Calculated properties

Compound & Space group & Functional & Result \\
\hline
TlPu$_{2}$I$_{6}$ & P$\bar{3}$1m & r2SCAN+U & magnetisation 0.30 T \\
RbNaN4 & I41/amd & r²SCAN & magnetisation 0.19 T; spin polarisation at Fermi level 62 % \\